Computed values

[SCAN] KScZr2O6 (Pmm2): unit-cell volume = 141.1 Å³, number of formula units Z = 1, volume per atom = 14.11 Å³
[optB88-vdW] Bi1 Cu1 Zn1 (#216): unit-cell volume = 251.7 Å³, number of atoms in the cell = 12
[r2SCAN] Al4 Au1 Cu3 La2 (#115): unit-cell volume (10 atoms) = 192.1 Å³
[PET-OMAD-S (machine-learned potential)] MgBeTe4 (P21/c): unit-cell volume (12 atoms) = 302.5 Å³
[PBEsol+D3(BJ)] Al3 Ga1 P4 (#215): unit-cell volume = 160.6 Å³, number of formula units Z = 1, volume per atom = 20.08 Å³
[r2SCAN] ordered ZnS0.75Se0.25 (#25): unit-cell volume (8 atoms) = 162.5 Å³
[r2SCAN] Ru2HfSi (P4/mmm): unit-cell volume = 57.97 Å³, number of formula units Z = 1
[PET-MAD-S 1.6 (machine-learned potential)] Ag1 La1 Y1 Zn1 (#216): unit-cell volume (16 atoms) = 403.9 Å³